Simulation summary

compound & symmetry & method & result \\
\hline
tetragonal spinel lithium zinc niobate & - & r2SCAN+D3 & high-frequency dielectric constant 4.23 \\
IrSb2 & P21/c & r²SCAN & volume 22 Å3/atom \\
C19H10ClNO4 & No. 9 & r2SCAN+rVV10 & electron effective mass 6.30 m_e \\
TaNb2W & No. 123 & r²SCAN & modulus of the niobium nuclear quadrupole coupling e²Qq/h 3.23 MHz; highest Nb NQR frequency 0.539 MHz; electric field gradient Vzz at W -3.06 ×10²¹ V/m²; asymmetry parameter of the electric field gradient at W 0.00 \\